At the r2SCAN level, orthorhombic Na₄P₃ [Cmcm, orthorhombic] shows a vibrational free energy F_vib at T = 50 K of 33 meV/atom, a vibrational free energy F_vib at T = 100 K of 30 meV/atom, a vibrational free energy F_vib at T = 200 K of 12 meV/atom, a vibrational free energy F_vib at T = 298 K of -16 meV/atom, a vibrational free energy F_vib at T = 600 K of -146 meV/atom and a vibrational free energy F_vib at T = 1000 K of -377 meV/atom.